Calculated properties

Compound & Space group & Case & Method & Remark & Result \\
\hline
In₄As₃P & Pmm2 & (010) face, InAs termination above InP and, on the other side, InAs termination above InAs and InP & r²SCAN+rVV10 & - & averaged surface energy E_surf 0.70 J m-2; mean direction-averaged surface stress (tensile positive) 0.6 N/m \\
Bi₃O₄F & R3̄m & mobile electrons & HSE06 + SOC & - & thermoelectric power (TEP) at 600 K with doping of 1e+18 per cubic centimetre -725 uV/K; thermoelectric power (TEP) at 600 K with doping of 1e+19 per cubic centimetre -527 uV/K; thermoelectric power (TEP) at 600 K with doping of 1e+20 per cubic centimetre -330 uV/K; thermoelectric power (TEP) at 600 K with doping of 1e+21 per cubic centimetre -142 uV/K \\
Rb₂VSe₅ & C2 & - & HISS & not the ground state & calculated band-gap energy 1.22 eV \\
Li₂Cu₂TiS₄ & I4̄2m & - & HISS & without LO-TO splitting & highest-frequency Γ mode without LO–TO splitting 469 cm^-1 \\